DFT results

We ran r2SCAN with HSE06 band edges on a substitutional nickel impurity at the zinc site in defect chalcopyrite ZnAl2Se4 and found that its ZPL energy for hole capture by the -1 charge state is 2.14 eV, its structural relaxation energy after a defect of charge -1 captures a hole is 0.23 eV, its mean phonon energy ħω for hole capture at q = -1 is 37 meV, its lower bound on the electron–phonon coupling strength (Huang–Rhys S) for hole capture at defect charge -1 is 6.1, its classical activation barrier to radiationless hole capture at a centre of charge -1 is 4.02 eV and its PL band maximum ħω_max for radiative capture of a VBM hole in charge state -1 is 1.91 eV.